First-principles data

| Formula | Symmetry | System | Theory | Remark | Result |
|---|---|---|---|---|---|
| hexagonal Ti6IrSe2 | P-62m, hexagonal | - | DFT-r2SCAN | - | width of hyperbolic range 0.00 eV; mean interband ε2 from 800 to 2500 nm 47 |
| AlN/Al0.0625Ga0.9375N on AlN(0001) | - | - | HSE06 + SOC | this method failed a lab check: barrier for holes | hole barrier from the first layer into the second -0.837 eV |
| CrBiO4 | C2/c | - | r2SCAN+rVV10 | - | volume 12.5 Å³/atom |
| orthorhombic TlHgCl3 | Pnma, orthorhombic | - | r2SCAN+rVV10 | - | electron mass (along c) 0.57 m_e; electron mass (along b) 0.90 m_e; electron mass (along a) 2.1 m_e |
| Mg2Au2Ga | P4/mbm | - | DFT-r2SCAN | - | volume 18.5 Å³/atom |
| cubic PdBi2 | Fm-3m, cubic | - | r2SCAN+rVV10 | - | absorption of a small sphere in water (400 to 700 nm) 14 μm²/μm³; absorption of a small sphere in water (700 to 1350 nm) 4.4 μm²/μm³ |
| trigonal HfTa3C2 | P-3m1, trigonal | - | DFT-r2SCAN | - | reflectance (450 nm) 44 %; reflectance (550 nm) 47 %; reflectance (633 nm) 49 %; reflectance (650 nm) 49 % |
| orthorhombic CoFeTa4O12 | Cmmm, orthorhombic | absolute temperature 600 K | r2SCAN+U | - | lattice thermal conductivity within one 100 nm grain (a) 2.9 W/(m K); lattice thermal conductivity within one 100 nm grain (b) 2.9 W/(m K); lattice thermal conductivity within one 100 nm grain (c) 2.5 W/(m K) |
| In5Ga3As4Sb4 | P1 | neutral As-on-Ga antisite (site 2 of 3), 32-atom cell | r2SCAN+SOC | - | computed gap between filled and empty levels 0.000 eV |
| triclinic CoSeO4·5H2O | P-1, triclinic | - | DFT-HSE06 | - | computed band gap 4.38 eV |
| hexagonal gallium iodate | P63, hexagonal | H interstitial | r2SCAN with HSE06 band edges | - | zero phonon line (hole capture at charge -1) 3.14 eV; relaxation energy (hole capture at charge -1) 1.03 eV; mean phonon energy (hole capture at charge -1) 49 meV; classical barrier to nonradiative capture (hole capture at charge -1) 1.09 eV; emission peak if radiative (hole capture at charge -1) 2.11 eV; emission width at 300 K (hole capture at charge -1) 0.61 eV |
| α-lead fluoride | - | valence-band holes | HSE06 + SOC | - | Seebeck coefficient at 300 K (doping 1e+18 per cm³) 623 μV/K; Seebeck coefficient at 300 K (doping 1e+19 per cm³) 425 μV/K; Seebeck coefficient at 300 K (doping 1e+20 per cm³) 237 μV/K; Seebeck coefficient at 300 K (doping 1e+21 per cm³) 99 μV/K |
| tetragonal CaY2Au2 | P4/mbm, tetragonal | - | DFT-r2SCAN | - | states at the Fermi level per eV per atom of its element (Ca 3d) 0.56; states at the Fermi level per eV per atom of its element (Y 4d) 1.40; states at the Fermi level per eV per atom of its element (Au 5d) 0.059 |
| orthorhombic InSbS3 | Pnma, orthorhombic | S on the In site | r2SCAN+rVV10 with HSE06 band edges | - | emission width at 300 K (hole capture at charge 0) 0.48 eV |
| orthorhombic TiRh | Cmcm, orthorhombic | - | DFT-r2SCAN | - | electrons per atom (filled shells, Ti 3d) 2.8; band centre from the Fermi level (filled shells, Ti 3d) -2.70 eV; electrons per atom (filled shells, Rh 4d) 8.3; band centre from the Fermi level (filled shells, Rh 4d) -3.56 eV |
| orthorhombic La2CuSn6 | Amm2, orthorhombic | (001) slab | DFT-r2SCAN | - | surface energy 0.83 J/m2 |
| monoclinic Na2MnCrTe4 | P2/m, monoclinic | - | r2SCAN+rVV10 | - | sizes of spin moments (with spin-orbit coupling, Mn) 4.17 μB; sizes of spin moments (with spin-orbit coupling, Cr) 3.19 μB; net spin moment (with spin-orbit coupling) 7.09 μB per formula unit |
| niobium phosphide (001) covered by ruthenium(0001) | - | - | r2SCAN+rVV10 | - | shortest distance across 2.57 Å |
| cubic Y3InO | Pm-3m, cubic | - | DFT (LDA) | - | lowest optical phonon at the zone centre (negative if imaginary) 116.1 cm⁻¹ |
| hexagonal PrPdCd | P-62m, hexagonal | - | DFT-r2SCAN | metallic, and in good metals electrons carry most of the heat | electronic thermal conductivity by Wiedemann Franz at 300 K 14 W/(m K); bulk over shear modulus 3.10; longitudinal sound speed 3.68 km/s; transverse sound speed 1.74 km/s; mean sound speed 1.96 km/s; Debye temperature 205 K; minimum lattice thermal conductivity 0.49 W/(m K) |
| monoclinic AuAgBiSe3 | P21/m, monoclinic | - | vdW-DF | doubtful: it includes the strain energy of another functional's geometry | energy of formation 0.00 eV/atom |
| tetragonal Al2GeSe | I-42d, tetragonal | - | r2SCAN + SOC | - | undoped Seebeck coefficient (a, 900 K) -306 μV/K; undoped Seebeck coefficient (c, 900 K) -284 μV/K |
| monoclinic Li2MnV(PO4)2 | P21/m, monoclinic | - | r2SCAN+U | - | nearest neighbours (P–O) 1.52 Å; nearest neighbours (Li–O) 2.09 Å; nearest neighbours (V–O) 2.12 Å; nearest neighbours (Mn–O) 2.13 Å |
| tetragonal LaNiAlN | P4/nmm, tetragonal | - | DFT-r2SCAN | - | interband ε2 (3 eV) 8.4; interband ε2 (5 eV) 6.5 |